r2SCAN run on ScGa5Al (space group P4/mmm) finished: E_hull = 99 meV per atom, E_coh per atom = 3.31 eV/atom, total DOS at the Fermi energy = 0.34 per eV per atom, γ_band = 5.60 mJ/(mol K²), volumetric mass density = 5.49 g/cc
r2SCAN run on Ra₂ScReO₆ (space group No. 225) finished: E_hull = 0.0 meV per atom, E_coh per atom = 6.00 eV/atom, total DOS at the Fermi energy = 0.41 per eV per atom, γ_band = 9.7 mJ/(mol K²), volumetric mass density = 9.17 g/cc, ΔEf with SOC = -2.842 eV/atom
r2SCAN run on ordered LaNi₂Sb₁.₅P₀.₅ (space group No. 115) finished: E_hull = 73 meV per atom, E_coh per atom = 4.53 eV/atom, total DOS at the Fermi energy = 0.38 per eV per atom, γ_band = 4.45 mJ/(mol K²), volumetric mass density = 7.88 g/cc, ΔEf with SOC = -0.777 eV/atom
r2SCAN+rVV10 run on YCI (space group No. 12) finished: E_hull = 0.0 meV per atom, E_coh per atom = 5.56 eV/atom, total DOS at the Fermi energy = 0.33 per eV per atom, γ_band = 2.34 mJ/(mol K²), volumetric mass density = 5.14 g/cc, ΔEf with SOC = -1.054 eV/atom